{"formula": "Cs3EuP2S8", "sg": "P21", "xc": "r2SCAN+rVV10", "energy above the convex hull [meV/atom]": 0.0, "cohesive energy (E_coh) [eV atom⁻¹]": 3.83, "DOS(EF) [per eV per atom]": 0.38, "band-structure Sommerfeld coefficient γ_band [mJ/(mol K²)]": 12.6, "ρ [g/cm^3]": 3.61}
{"formula": "MgAg2SiS4", "sg": "P-42m", "xc": "r2SCAN", "lowest zone-center optical phonon frequency (negative if imaginary) [1/cm]": 37.48, "αV/3 (300 K) [ppm/K]": 5.622, "overall Grueneisen parameter (T = 300 K)": 0.636, "Cp at 300 K [J/(mol K)]": 176.80, "S_298.15 [J/(mol K)]": 258.32}
{"formula": "VW", "sg": "Imma", "xc": "r2SCAN", "energy above the convex hull [meV/atom]": 0.0, "cohesive energy (E_coh) [eV atom⁻¹]": 6.40, "DOS(EF) [per eV per atom]": 0.83, "band-structure Sommerfeld coefficient γ_band [mJ/(mol K²)]": 3.94, "ρ [g/cm^3]": 13.44, "ΔEf with SOC [eV atom⁻¹]": -0.072}
{"formula": "TaCoSi", "sg": "Pnma", "xc": "r2SCAN, harmonic, at constant volume", "harmonic heat capacity at 298 K by r2SCAN [J/(mol K)]": 64.5}